With r2SCAN, we obtain for Nb4O15Sr5 in P-3c1 an electron Frohlich coupling of 4.33, an electron polaron binding of 292 meV and a mean longitudinal polar phonon of 64 meV.
Calculations on Na2K3Br5 in C2/m with PBEsol yield a static permittivity of 6.4.
Calculations on Sr2UF8 in C2/m with r2SCAN+U yield a volume of 13.8 Å³/atom.
Calculations on C20H24BrNO3 in P1 with HSE06 yield a calculated least direct gap of 3.92 eV and a calculated band gap with spin-orbit coupling of 3.78 eV.
Calculations on the (01-12) surface of Ti4C3N in R-3m (ending in half a plane of C over 2 Ti) with r2SCAN yield a surface energy of 3.21 J/m2.
Calculations on ordered In0.75Ga0.25As in P-4m2 (fixed In3GaSb4 cell) with r2SCAN yield a lowest optical phonon at the zone centre (negative if imaginary) of 47.46 cm⁻¹.
With r2SCAN+rVV10, we obtain for Pd2PtZr in P4/mmm (remark: doubtful: the average over energy may be far from the value at the Fermi level itself, and can even change the other way) a density of states within about 0.2 eV of the Fermi level of 0.253 states/eV per atom and a mean Fermi velocity of 3.152 10⁵ m/s.
With r2SCANh, we obtain for Nb2V4O9 in P-3c1 an energy of formation of -2.75 eV/atom.
With r2SCAN+rVV10, we obtain for amorphous 82.4HfO2–17.6Al2O3 (mol%) (remark: a learned potential made the glass) an electronic dielectric constant of 4.01 and a static dielectric constant of 18.0.
Calculations on Rb-site Ba (Ba_Rb) in HfLiRbS3 in Cmcm with r2SCAN with HSE06 band edges (remark: further charges may be stable) yield a transition level above valence band (+1/0) of 2.50 eV and a transition level below conduction band (+1/0) of 0.02 eV.
With r2SCAN, we obtain for Fe6NRh3 in R-3m a site moments (Rh) of 0.85 μB.
With r2SCAN+rVV10, we obtain for Ba2RhZn in P63/mmc (remark: metallic, and in good metals electrons carry most of the heat) a bulk over shear modulus of 4.18, a longitudinal sound speed of 2.36 km/s, a transverse sound speed of 1.00 km/s, a mean sound speed of 1.13 km/s, a Debye temperature of 102 K and a minimum lattice thermal conductivity of 0.22 W/(m K).
Calculations on La2MgPd4Sb3 in P-4m2 with r2SCAN yield a quadrupole coupling size (Mg) of 0.539 MHz and a highest NQR line (Mg) of 0.162 MHz.
With PET-OMat-S (machine-learned potential), we obtain for MnO6ReSr2 in Fm-3m a volume of 13.3 Å³/atom.
With r2SCAN, we obtain for sodium hydrogen fluoride in Pnnm (at 300 kelvin) a lattice thermal conductivity within one 100 nm grain (b) of 3.6 W/(m K) and a lattice thermal conductivity within one 100 nm grain (c) of 4.9 W/(m K).
With HSE06, we obtain for the (110) surface of Mg2B24C in P-4n2 (ending in B over Mg, from the bulk band edges) a surface ionization energy of 4.86 eV.